crystal	space group	case	functional	remark	result
G-phase Ni$_{16}$Mg$_6$Ge$_7$	-	(100) slab, spin polarisation off	r2SCAN	-	surface energy 1.77 J/m²
Ag8Te3Se	P1	-	r2SCAN with spin–orbit coupling	The undoped crystal's own electrons and holes change the coefficient by 10 μV/K or more up to 10¹⁹ per cm³ at 600 K and up to 10²⁰ at 900 K, and the second set's often at heavier doping and lower temperature too. Those values, of which some even have their sign reversed, hang on the gap, and on giving electrons and holes the same relaxation time. r2SCAN usually makes a gap too narrow. HSE06 gives these bands a gap of 0.56 eV	undoped conductivity over relaxation time (best conducting, 300 K) 0.0098 ×10¹⁸ per Ω m s; undoped conductivity over relaxation time (best conducting, 600 K) 0.45 ×10¹⁸ per Ω m s; undoped conductivity over relaxation time (best conducting, 900 K) 1.8 ×10¹⁸ per Ω m s; undoped conductivity over relaxation time (second, 300 K) 0.0059 ×10¹⁸ per Ω m s; undoped conductivity over relaxation time (second, 600 K) 0.30 ×10¹⁸ per Ω m s; undoped conductivity over relaxation time (second, 900 K) 1.3 ×10¹⁸ per Ω m s
alpha-Al2O3	R-3c	Hf on Al's site	PBE0	some electrons of Hf_Al(-2) may be the host's own	transition level above valence band (-1/-2) 8.37 eV
Na3AuO2	P42/mnm	-	r2SCAN	-	rms displacement at 298 K (Na, c) 0.147 Å; rms displacement at 298 K (Na, perpendicular to c) 0.137 Å; rms displacement at 298 K (Au, c) 0.108 Å; rms displacement at 298 K (Au, perpendicular to c) 0.105 Å; rms displacement at 298 K (O, c) 0.116 Å; rms displacement at 298 K (O, perpendicular to c) 0.110 Å
La2MnIrN4	Cmmm	-	r2SCAN	-	formation energy -0.96 eV per atom
trigonal SrCsAsCl$_6$	P312	-	r2SCAN+rVV10	-	formation energy -1.83 eV per atom
rhombohedral sodium erbium selenide (NaErSe$_2$)	R$\bar{3}$m	(10$\bar{1}$4) slab, Se-terminated, with NaEr beneath, from the bulk band edges	HSE06	4f levels left out	surface ionization energy 5.50 eV
trigonal Al$_3$In$_3$PSb$_5$	P3m1	-	MACE-MPA-0 (machine-learned potential)	without LO-TO splitting	highest zone-center phonon 380 cm⁻¹